Computed values

Task: estimate the a learned potential, quasi-harmonic to first order, on a structure that the potential relaxed and DFT didn't result for LuYSnC (P63mc).
Answer: direction-averaged linear CTE at room temperature (MLIP) 9.0 ppm/°C, mean linear thermal expansion coefficient from 300 to 1000 K predicted by a machine-learning potential 9.6 ppm/°C, thermodynamic Grüneisen parameter at room temperature computed with a machine-learned interatomic potential 1.39, thermal pressure coefficient at room temperature from a machine-learning potential 2.42 MPa/K, lattice thermal expansion coefficient (1/a)(da/dT) at room temperature with an ML potential 10.6 ppm/°C and coefficient of thermal expansion in the b direction at room temperature calculated with a machine learning interatomic potential 10.6 ppm/°C

Task: estimate the a learned potential, quasi-harmonic to first order, on a structure that the potential relaxed and DFT didn't result for Y3Cu3Sb4 (I-43d).
Answer: direction-averaged linear CTE at room temperature (MLIP) 12.7 ppm/°C, mean linear thermal expansion coefficient from 300 to 1000 K predicted by a machine-learning potential 13.1 ppm/°C, thermodynamic Grüneisen parameter at room temperature computed with a machine-learned interatomic potential 1.77, thermal pressure coefficient at room temperature from a machine-learning potential 3.28 MPa/K, lattice thermal expansion coefficient (1/a)(da/dT) at room temperature with an ML potential 12.7 ppm/°C and coefficient of thermal expansion in the b direction at room temperature calculated with a machine learning interatomic potential 12.7 ppm/°C

Task: estimate the a learned potential, quasi-harmonic to first order, on a structure that the potential relaxed and DFT didn't result for hübnerite (manganese tungsten oxide).
Answer: direction-averaged linear CTE at room temperature (MLIP) 7.0 ppm/°C, mean linear thermal expansion coefficient from 300 to 1000 K predicted by a machine-learning potential 8.1 ppm/°C, thermodynamic Grüneisen parameter at room temperature computed with a machine-learned interatomic potential 1.09 and thermal pressure coefficient at room temperature from a machine-learning potential 2.92 MPa/K
Measurements on it find a linear thermal expansion coefficient of 7.7 10⁻⁶/K.

Q: What does PET-OMAD, quasi-harmonic to first order (on a structure that the potential relaxed and DFT didn't) give for WSiSb (C2/m)?
A: The direction-averaged linear CTE at room temperature (MLIP) is 7.9 ppm/°C, the mean linear thermal expansion coefficient from 300 to 1000 K predicted by a machine-learning potential is 8.3 ppm/°C and the thermodynamic Grüneisen parameter at room temperature computed with a machine-learned interatomic potential is 1.50.

Q: What does PET-OMAD, quasi-harmonic to first order (on a structure that the potential relaxed and DFT didn't) give for MgIn (P4/mmm)?
A: The direction-averaged linear CTE at room temperature (MLIP) is 34.2 ppm/°C, the thermodynamic Grüneisen parameter at room temperature computed with a machine-learned interatomic potential is 1.99, the lattice thermal expansion coefficient (1/a)(da/dT) at room temperature with an ML potential is 44.5 ppm/°C, the coefficient of thermal expansion in the b direction at room temperature calculated with a machine learning interatomic potential is 44.5 ppm/°C and the thermal expansion coefficient along the c axis at room temperature from a machine-learned potential is 13.6 ppm/°C.

Q: What does a learned potential, quasi-harmonic to first order, on a structure that the potential relaxed and DFT didn't give for Ho2MoSi2 (P4/mbm)?
A: The direction-averaged linear CTE at room temperature (MLIP) is 7.9 ppm/°C, the mean linear thermal expansion coefficient from 300 to 1000 K predicted by a machine-learning potential is 8.4 ppm/°C, the thermodynamic Grüneisen parameter at room temperature computed with a machine-learned interatomic potential is 1.45, the thermal pressure coefficient at room temperature from a machine-learning potential is 2.83 MPa/K, the lattice thermal expansion coefficient (1/a)(da/dT) at room temperature with an ML potential is 7.0 ppm/°C and the coefficient of thermal expansion in the b direction at room temperature calculated with a machine learning interatomic potential is 7.0 ppm/°C.

Q: What does PET-OMAD, quasi-harmonic to first order (on a structure that the potential relaxed and DFT didn't) give for Y2S3 (diyttrium trisulfide) (R-3c)?
A: The direction-averaged linear CTE at room temperature (MLIP) is 9.1 ppm/°C, the mean linear thermal expansion coefficient from 300 to 1000 K predicted by a machine-learning potential is 9.8 ppm/°C, the thermodynamic Grüneisen parameter at room temperature computed with a machine-learned interatomic potential is 1.30, the lattice thermal expansion coefficient (1/a)(da/dT) at room temperature with an ML potential is 6.2 ppm/°C, the coefficient of thermal expansion in the b direction at room temperature calculated with a machine learning interatomic potential is 6.2 ppm/°C and the thermal expansion coefficient along the c axis at room temperature from a machine-learned potential is 15.0 ppm/°C.

Q: What does a learned potential, quasi-harmonic to first order, on a structure that the potential relaxed and DFT didn't give for ScCu2 (Imma)?
A: The direction-averaged linear CTE at room temperature (MLIP) is 13.7 ppm/°C, the thermodynamic Grüneisen parameter at room temperature computed with a machine-learned interatomic potential is 1.64, the thermal pressure coefficient at room temperature from a machine-learning potential is 4.15 MPa/K, the lattice thermal expansion coefficient (1/a)(da/dT) at room temperature with an ML potential is 2.6 ppm/°C, the coefficient of thermal expansion in the b direction at room temperature calculated with a machine learning interatomic potential is 20.2 ppm/°C and the thermal expansion coefficient along the c axis at room temperature from a machine-learned potential is 18.4 ppm/°C.

Q: What does PET-OMAD, quasi-harmonic to first order, on a structure that the potential relaxed and DFT didn't give for LiCu2Zn3 (P-3m1)?
A: The direction-averaged linear CTE at room temperature (MLIP) is 22.3 ppm/°C, the lattice thermal expansion coefficient (1/a)(da/dT) at room temperature with an ML potential is 23.4 ppm/°C, the coefficient of thermal expansion in the b direction at room temperature calculated with a machine learning interatomic potential is 23.4 ppm/°C and the thermal expansion coefficient along the c axis at room temperature from a machine-learned potential is 20.1 ppm/°C.

Q: What does PET-OMAD, quasi-harmonic to first order (on a structure that the potential relaxed and DFT didn't) give for SrAgHg (Imm2)?
A: The direction-averaged linear CTE at room temperature (MLIP) is 20.2 ppm/°C, the thermodynamic Grüneisen parameter at room temperature computed with a machine-learned interatomic potential is 1.48, the lattice thermal expansion coefficient (1/a)(da/dT) at room temperature with an ML potential is 18.8 ppm/°C, the coefficient of thermal expansion in the b direction at room temperature calculated with a machine learning interatomic potential is 33.0 ppm/°C and the thermal expansion coefficient along the c axis at room temperature from a machine-learned potential is 8.9 ppm/°C.

Task: estimate the a learned potential, quasi-harmonic to first order, on a structure that the potential relaxed and DFT didn't result for MnBO3 (C2/c).
Answer: direction-averaged linear CTE at room temperature (MLIP) 6.3 ppm/°C, mean linear thermal expansion coefficient from 300 to 1000 K predicted by a machine-learning potential 7.8 ppm/°C, thermodynamic Grüneisen parameter at room temperature computed with a machine-learned interatomic potential 1.06 and thermal pressure coefficient at room temperature from a machine-learning potential 3.00 MPa/K

Q: What does a learned potential, quasi-harmonic to first order, on a structure that the potential relaxed and DFT didn't give for W5GaSi2 (I4/mcm)?
A: The direction-averaged linear CTE at room temperature (MLIP) is 6.8 ppm/°C, the mean linear thermal expansion coefficient from 300 to 1000 K predicted by a machine-learning potential is 7.2 ppm/°C, the thermodynamic Grüneisen parameter at room temperature computed with a machine-learned interatomic potential is 2.00, the thermal pressure coefficient at room temperature from a machine-learning potential is 5.19 MPa/K, the lattice thermal expansion coefficient (1/a)(da/dT) at room temperature with an ML potential is 3.9 ppm/°C and the coefficient of thermal expansion in the b direction at room temperature calculated with a machine learning interatomic potential is 3.9 ppm/°C.

Q: What does PET-OMat, quasi-harmonic to first order (on a structure that the potential relaxed and DFT didn't) give for Hf6OsSb2 (P-62m)?
A: The direction-averaged linear CTE at room temperature (MLIP) is 6.2 ppm/°C, the mean linear thermal expansion coefficient from 300 to 1000 K predicted by a machine-learning potential is 6.4 ppm/°C, the lattice thermal expansion coefficient (1/a)(da/dT) at room temperature with an ML potential is 2.5 ppm/°C, the coefficient of thermal expansion in the b direction at room temperature calculated with a machine learning interatomic potential is 2.5 ppm/°C and the thermal expansion coefficient along the c axis at room temperature from a machine-learned potential is 13.6 ppm/°C.

Task: estimate the PET-OMat, quasi-harmonic to first order, on a structure that the potential relaxed and DFT didn't result for LuMgNi2B8 (Amm2).
Answer: direction-averaged linear CTE at room temperature (MLIP) 9.0 ppm/°C, mean linear thermal expansion coefficient from 300 to 1000 K predicted by a machine-learning potential 11.3 ppm/°C, thermodynamic Grüneisen parameter at room temperature computed with a machine-learned interatomic potential 1.63, thermal pressure coefficient at room temperature from a machine-learning potential 5.01 MPa/K, lattice thermal expansion coefficient (1/a)(da/dT) at room temperature with an ML potential 14.9 ppm/°C and coefficient of thermal expansion in the b direction at room temperature calculated with a machine learning interatomic potential 5.8 ppm/°C

Q: What does a learned potential, quasi-harmonic to first order, on a structure that the potential relaxed and DFT didn't give for Li2CoCrO4 (P2/m)?
A: The direction-averaged linear CTE at room temperature (MLIP) is 11.9 ppm/°C, the mean linear thermal expansion coefficient from 300 to 1000 K predicted by a machine-learning potential is 14.5 ppm/°C, the thermodynamic Grüneisen parameter at room temperature computed with a machine-learned interatomic potential is 1.43 and the thermal pressure coefficient at room temperature from a machine-learning potential is 5.09 MPa/K.

Q: What does a learned potential, quasi-harmonic to first order, on a structure that the potential relaxed and DFT didn't give for Ti5Ga3H (P63/mcm)?
A: The direction-averaged linear CTE at room temperature (MLIP) is 11.3 ppm/°C, the mean linear thermal expansion coefficient from 300 to 1000 K predicted by a machine-learning potential is 12.5 ppm/°C, the thermodynamic Grüneisen parameter at room temperature computed with a machine-learned interatomic potential is 1.69, the thermal pressure coefficient at room temperature from a machine-learning potential is 4.18 MPa/K, the lattice thermal expansion coefficient (1/a)(da/dT) at room temperature with an ML potential is 9.1 ppm/°C and the coefficient of thermal expansion in the b direction at room temperature calculated with a machine learning interatomic potential is 9.1 ppm/°C.